Simulation summary

| Compound | Space group | System | Theory | FWHM of the defect emission band at room temperature [eV] | HR factor of the defect |
|---|---|---|---|---|---|
| monoclinic ordered CuAlSe₁.₅S₀.₅ | C2 | vanadium substituting for Al | the study of a defect (r2SCAN, along one configuration coordinate) | 0.31 | 11.4 |
| orthorhombic Ba₃TaAs₃O | Pnma | Ru substituting for Ta (Ru_Ta) | the study of a defect (r2SCAN+rVV10, along one configuration coordinate) | 0.28 | 7.1 |
| CdZnS2 | Pna21 | Li on Zn's site | the study of a defect (r2SCAN, along one configuration coordinate) | 0.34 | 12.6 |
| Cu2ZnSiTe2S2 | C2 | Rh on Si's site | the study of a defect (r2SCAN, along one configuration coordinate) | 0.20 | 7.1 |